r²SCAN gives monoclinic TlAgF6 [C2, No. 5] a computed band gap of 0.44 eV.